According to HSE06, Hf on Ge's site in α-quartz GeO2 in P3121 has a transition level above valence band (+1/0) of 0.19 eV and a transition level below conduction band (+1/0) of 5.27 eV. At the r2SCAN level, tetragonal HfIrPt₂ in P4/mmm, no. 123 shows a states at the Fermi level of 0.64 per eV per atom.